HSE predicts that rhombohedral perovskite BiAlO$_3$ has a ΔE$_f$ of -2.13 eV atom⁻¹.
MS0 gives Pb4Sn3S7 (R3m) (remark: doubtful: it includes the strain energy of another functional's geometry) a ΔE$_f$ of -0.42 eV atom⁻¹.
r²SCAN predicts that orthorhombic MgZnAl$_4$O$_8$ (Amm2, #38) (remark: doubtful) has a directional harmonic mean hole mass ⟨1/m$_h$*⟩⁻¹ of 2.015 mₑ.
r²SCAN predicts that tetragonal MgCu$_4$Zn$_3$ (P4/mmm, #123) has a ΔE$_f$ of -0.10 eV atom⁻¹.
r²SCAN gives hexagonal SmOs$_2$ (P6$_3$/mmc, #194) a mean interband ε″ (800–2500 nm) of 51.
r²SCAN gives MgAu2Zn4 (P42/mnm) a cell volume per atom of 16.7 Å³ per atom.
r2SCAN + SOC predicts that electrons in BiSbO3 (Pnnm) has a highest power factor normalised by the relaxation time at 300 K of 8.8 ×10¹⁰ W/(m K² s), a highest power factor normalised by the relaxation time at 600 K of 19 ×10¹⁰ W/(m K² s) and a highest power factor normalised by the relaxation time at 900 K of 26 ×10¹⁰ W/(m K² s).
r2SCAN+U+rVV10 predicts that monoclinic KCoRhCl$_6$ (C2, #5) has a cell volume per atom of 25.4 Å³ per atom.